Simulation summary

NiCo5O12 (space group P-1) (at 600 K) was studied in r²SCAN+U+rVV10, where its cubic forces at classical thermal displacements percent of harmonic equals 17 and its four phonon percent of heat carrying phonons scattering equals 9.
Within DFT (r2SCAN), SrMg₄Si₂ (space group P4₂/mnm, no. 136) is found to have a unscreened plasma energy of free electrons of 3.03 eV, a least unscreened plasma energy over polarisations of 2.70 eV, a lowest plasmon of 12.60 eV, a sunlight absorbed by an opaque piece of 46 %, a daylight through a 10 nm film of 19 % and a width of hyperbolic range of 0.00 eV.
Within DFT (r2SCAN), SnP₂O₇ (space group P2₁/c, no. 14) is found to have an electrons per atom (filled shells, O 2p) of 5.0 and a band centre from the valence band top (filled shells, O 2p) of -2.62 eV.
Ag₆Si₂O₇ (space group P2/c, no. 13) (+3% strain applied along the [010] axis) was studied in r²SCAN0, where its calculated band gap equals 2.43 eV.